{"compound": "Hf2TiN(10-10) surface", "space_group": "P63/mmc", "system": "slab: large", "method": "r2SCAN", "F adsorption energy (r2SCAN) [eV]": -3.056}